ErCl3 (P6_3/mcm) was studied in vdW-DF3-opt2, where its cell volume equals 232.7 Å³, its number of formula units Z equals 2 and its volume per atom equals 29.09 Å³.
Within PET-OMAD-S (machine-learned potential), Hg2SeTe (P3m1) is found to have a cell volume of 253.5 Å³ and a number of formula units Z of 2.
B2 ScCu (Pm-3m) was studied in r2SCAN, where its cell volume (2 atoms) equals 33.89 Å³.
Within LDA, cassiterite (SnO2) is found to have a cell volume (Z = 2) of 73.17 Å³ and a volume per atom of 12.19 Å³.
La2Rh3Au (R-3m) was studied in MACE-MPA-0 (machine-learned potential), where its cell volume (hexagonal axes, 18 atoms) equals 356.8 Å³ and its volume per atom equals 19.82 Å³.
Within PBEsol, CsRb3TeSe (I2_12_12_1) is found to have a cell volume of 1138 Å³, a number of formula units Z of 4 and a volume per atom of 47.40 Å³.
Within r2SCAN+rVV10, Ba2Hg6Sc3CrOs4O24 (R-3) is found to have a cell volume (hexagonal axes) of 1463 Å³ and a number of formula units Z of 3.
Cd2As2Te5 (C2) was studied in r2SCAN, where its cell volume equals 689.4 Å³ and its number of atoms in the cell equals 18.
Within r2SCAN, CaRhH (P4/mmm) is found to have a cell volume (3 atoms) of 42.90 Å³ and a volume per atom of 14.30 Å³.
FeCoB2 (Pmc2_1) was studied in PBE, where its cell volume (Z = 2) equals 62.80 Å³ and its volume per atom equals 7.850 Å³.
CrCo2Pd4 (C2/m) was studied in r2SCAN, where its cell volume (56 atoms) equals 784.6 Å³ and its volume per atom equals 14.01 Å³.
Zn8Se4TeS3 (R3m) was studied in r2SCAN, where its cell volume (hexagonal axes) equals 1065 Å³, its number of atoms in the cell equals 48 and its volume per atom equals 22.19 Å³.